Compound & Symmetry & Method & Result \\
\hline
Ag$_{4}$ICl$_{8}$ & C2/m & r2SCAN+rVV10 & Ag 4d electron count per atom (filled states) 9.8; E$_{F}$-referenced center of mass of the occupied Ag 4d partial DOS -2.69 eV; I 5p electron count per atom (filled states) 4.0; Cl 3p electron count per atom (filled states) 5.5; E$_{F}$-referenced center of mass of the occupied Cl 3p partial DOS -3.07 eV \\
Bi4O7 & P-1 & r2SCAN & Bi 6s electron count per atom (filled states) 1.6; occupied Bi 6s band center relative to the valence band maximum -8.42 eV; Bi 6p electron count per atom (filled states) 1.3; occupied Bi 6p band center relative to the valence band maximum -3.80 eV; O 2p electron count per atom (filled states) 5.0; occupied O 2p band center relative to the valence band maximum -2.54 eV \\
intermetallic Sc$_{4}$PtIn$_{3}$ & P4/mmm & r2SCAN & Sc 3d electron count per atom (filled states) 1.8; E$_{F}$-referenced center of mass of the occupied Sc 3d partial DOS -1.97 eV; Pt 5d electron count per atom (filled states) 9.0; E$_{F}$-referenced center of mass of the occupied Pt 5d partial DOS -4.04 eV; In 5s electron count per atom (filled states) 1.2; E$_{F}$-referenced center of mass of the occupied In 5s partial DOS -5.92 eV \\
LaAg2Al & Pnma & r2SCAN & Al 3p electron count per atom (filled states) 2.5; E$_{F}$-referenced center of mass of the occupied Al 3p partial DOS -2.24 eV \\